Crystal	Space group	Theory	Result
LiSbTe<sub>2</sub>	R-3m	r2SCAN+rVV10	cell volume V (hexagonal axes, Z = 3) 337.0 Å³; volume per atom 28.08 Å³
TaNb2Cr2Mo	Cmmm	LDA	unit cell volume (Z = 2) 177.4 Å³
body-centered cubic Nb	-	HISS+SOC	cell volume (2 atoms) 35.89 Å³
yttrium tin antimonide (Y<sub>10</sub>Sn<sub>3</sub>Sb<sub>3</sub>)	P-62m	r²SCAN	conventional cell volume 450.1 Å³; number of formula units Z 1
CsCN	Pmmn	r²SCAN	unit cell volume 188.8 Å³; number of atoms in the cell 6
BiSbTe3	R3m	PBE+D3(BJ)	volume of the unit cell (hexagonal axes) 485.1 Å³; number of atoms in the cell 15; volume per atom 32.34 Å³
Mg-Ni-Zn compound Mg<sub>2</sub>NiZn<sub>3</sub>	R-3m	r²SCAN	unit-cell volume (hexagonal axes) 268.7 Å³; number of atoms in the cell 18
yttrium aluminum carbide (YAlC)	Cmcm	r2SCAN+D3(BJ)	cell volume 193.8 Å³; number of formula units Z 4; volume per atom 16.15 Å³